When Y2FeS5 in P-1 is calculated with HSE06+D3, the cell volume V (32 atoms) is 591.7 Å³.